Calculated properties

| Formula | Symmetry | System | Theory | Remark | Result |
|---|---|---|---|---|---|
| Hf6AlSn2 | P-62m | - | DFT-r2SCAN | - | G-modulus 65.4 GPa; E-modulus 166 GPa; Poisson's ratio (μ) 0.27; density 11.4 g cm⁻³; bulk modulus B 119 GPa; universal elastic anisotropy index 0.44 |
| BaGeAs2O8 | C2/m, no. 12 | - | DFT-PBEsol | - | θD^el 405.5 K |
| Nb5Se4 | I4/m | Nb and Se on each other's sites, charge: 0 | DFT-r2SCAN | ends as another defect, in which an exchanged atom lies far from the site that it was given | ΔE for site exchange of a nearby atom pair 2.82 eV |
| manganese vanadium oxide (Mn2VO9) | P21, no. 4 | - | r2SCAN+U+rVV10 and HSE06 | - | maximum longitudinal piezoelectric modulus e 0.40 C/m²; highest longitudinal piezoelectric charge constant d 11.3 pC/N; maximum shear piezoelectric coefficient d 24.1 pC/N; magnitude of the piezoelectric charge constant under hydrostatic pressure 9.3 pC/N; highest longitudinal piezoelectric coefficient g 166 mV m/N; largest effective e31 of a substrate-clamped film 0.22 C/m² |
| Nb3GeB | Cmcm, no. 63 | - | DFT-r2SCAN | - | real relative permittivity (n² − k²) at 633 nm 2.6; Im(ε) at 633 nm 21 |
| Cr-Ru-Rh compound Cr2RuRh | Pmmn, no. 59 | - | DFT-r2SCAN | - | chromium 3d density of states at the Fermi energy per eV per chromium atom 0.61; ruthenium 4d density of states at the Fermi energy per eV per ruthenium atom 0.72; rhodium 4d density of states at the Fermi energy per eV per rhodium atom 0.47 |
| Pb2CoWO6 (lead cobalt tungstate) | C2/m, no. 12 | Cr_Co, substituted fraction x = 1/4 | DFT-r2SCAN | not the ground state | calculated energy gap between occupied and unoccupied states 0.000 eV |
| iron silicide (Fe5Si) | P-62m, no. 189 | in the Ni5Si lattice | DFT-PBEsol | - | mean distance to the closest neighbouring atom 2.439 Å; mean distance between the iron site and the 12 closest atoms 2.446 Å |
| La2AlCd | Cmmm | - | vdW-DF3-opt2 | - | average volume per atom 28.2 Å^3/atom |
| Sn5O2(PO4)2 | P-1 | electrons | r2SCAN + spin-orbit coupling | - | maximum power factor per unit relaxation time (PF/τ) at 300 K 4.3 ×10¹⁰ W/(m K² s); maximum power factor per unit relaxation time (PF/τ) at 600 K 8.1 ×10¹⁰ W/(m K² s); maximum power factor per unit relaxation time (PF/τ) at 900 K 11 ×10¹⁰ W/(m K² s) |
| ordered Tl2Se0.5S0.5 | C2/m, no. 12 | - | DFT-HSE06 | - | calculated band gap with SOC 0.00 eV |
| Zr-Ti-Co compound Zr2Ti3Co2 | C2/m, no. 12 | - | DFT-r2SCAN | - | bare intraband plasma frequency ħω_p 2.96 eV; smallest principal Drude plasma energy ħω_p 2.49 eV; first (lowest) plasmon energy 16.16 eV; Q_LSP (−ε′/ε″) at 633 nm 0.02; absorptance averaged over the solar spectrum in the opaque limit 40 %; VLT (10 nm film) 18 % |
| Ra2LuIrO6 | Fm-3m | - | DFT-r2SCAN | - | mean Bader basin volume V_Bader of Ra 24.3 Å^3; mean Bader basin volume V_Bader of Lu 11.4 Å^3; mean Bader basin volume V_Bader of Ir 11.2 Å^3; mean Bader basin volume V_Bader of O 12.6 Å^3 |
| CoTe6O13 | P-1, no. 2 | for T = 300 K | r2SCAN+U | - | phonon thermal conductivity along the a axis 1.6 W/(m K); lattice thermal conductivity along the b axis 1.6 W/(m K); LTC along the c-axis 1.5 W/(m K) |
| Li2IBr | P3m1 | - | r2SCAN + spin-orbit coupling | - | r2SCAN Eg w/ SOC 4.43 eV |
| rubidium barium niobium selenide (RbBaNbSe4) | P21/m, no. 11 | - | r2SCAN+rVV10 | - | number of electrons in occupied 4p states per Rb atom 6.0; occupied Rb 4p band center relative to the valence band maximum -10.19 eV; number of electrons in occupied 5p states per Ba atom 6.0; occupied Ba 5p band center relative to the valence band maximum -12.32 eV; number of electrons in occupied 4d states per Nb atom 4.0; number of electrons in occupied 4p states per Se atom 4.8 |